K3InCr2Cl9 (space group P-3m1) by r2SCAN+U+rVV10 → chromium 3d band centre (filled states only, Fermi level at zero) -2.48 eV, 3p orbital population per Cl atom (occupied states) 5.6, chlorine 3p band centre (filled states only, Fermi level at zero) -4.58 eV
La2ScAs2 (space group P4/mbm) by r2SCAN+rVV10 → arsenic 4s band centre (filled states only, Fermi level at zero) -10.97 eV, 4p orbital population per As atom (occupied states) 3.7, arsenic 4p band centre (filled states only, Fermi level at zero) -3.10 eV
Tm2NiAs2 (space group P63/mmc) by r²SCAN → arsenic 4p band centre (filled states only, Fermi level at zero) -3.41 eV
Chevrel-phase PuMo6Se8 by r²SCAN → selenium 4p band centre (filled states only, Fermi level at zero) -3.55 eV
Zr4InC3 (space group P63/mmc) by r²SCAN → carbon 2p band centre (filled states only, Fermi level at zero) -2.99 eV
K2MnU2Te6 (space group C2/m) by r2SCAN+rVV10 → uranium 5f band centre (filled states only, Fermi level at zero) -0.83 eV, 5s orbital population per Te atom (occupied states) 1.7, tellurium 5s band centre (filled states only, Fermi level at zero) -10.68 eV, 5p orbital population per Te atom (occupied states) 4.6, tellurium 5p band centre (filled states only, Fermi level at zero) -2.26 eV
La6Si2BiTe3 (space group C2/m) by r2SCAN+rVV10 → tellurium 5p band centre (filled states only, Fermi level at zero) -3.42 eV
ScCoBC (space group P4/nmm) by r²SCAN → carbon 2p band centre (filled states only, Fermi level at zero) -2.95 eV
Y4GeAs3 (space group Pm-3m) by r²SCAN → arsenic 4s band centre (filled states only, Fermi level at zero) -10.02 eV, 4p orbital population per As atom (occupied states) 4.0, arsenic 4p band centre (filled states only, Fermi level at zero) -1.93 eV
Cu2AsS3 (space group Cc) by r²SCAN → sulfur 3p band centre (filled states only, Fermi level at zero) -3.75 eV
hexagonal Ge2Sb2Te5 (space group P-3m1) by r2SCAN+rVV10 → antimony 5p band centre (filled states only, Fermi level at zero) -4.50 eV, 5s orbital population per Te atom (occupied states) 1.8, tellurium 5s band centre (filled states only, Fermi level at zero) -11.79 eV, 5p orbital population per Te atom (occupied states) 4.1, tellurium 5p band centre (filled states only, Fermi level at zero) -3.37 eV
Y6GeAs2Te3 (space group C2/m) by r2SCAN+rVV10 → arsenic 4s band centre (filled states only, Fermi level at zero) -11.34 eV, 4p orbital population per As atom (occupied states) 4.0, arsenic 4p band centre (filled states only, Fermi level at zero) -3.24 eV, 5s orbital population per Te atom (occupied states) 1.6, tellurium 5s band centre (filled states only, Fermi level at zero) -12.45 eV, 5p orbital population per Te atom (occupied states) 4.6
Y8Ge3BiTe4 (space group R-3m) by r2SCAN+rVV10 → bismuth 6s band centre (filled states only, Fermi level at zero) -11.29 eV, 6p orbital population per Bi atom (occupied states) 3.8, bismuth 6p band centre (filled states only, Fermi level at zero) -2.64 eV, 5s orbital population per Te atom (occupied states) 1.7, tellurium 5s band centre (filled states only, Fermi level at zero) -12.18 eV, 5p orbital population per Te atom (occupied states) 4.6
BaLa2CuS4 (space group Cmcm) by r2SCAN+rVV10 → copper 3d band centre (filled states only, Fermi level at zero) -3.87 eV, 3p orbital population per S atom (occupied states) 4.8, sulfur 3p band centre (filled states only, Fermi level at zero) -4.80 eV
NiSnSe4 (space group Imma) by r²SCAN → selenium 4p band centre (filled states only, Fermi level at zero) -2.78 eV
La2MgNi3As4 (space group P-4m2) by r²SCAN → arsenic 4s band centre (filled states only, Fermi level at zero) -11.73 eV, 4p orbital population per As atom (occupied states) 3.8, arsenic 4p band centre (filled states only, Fermi level at zero) -4.00 eV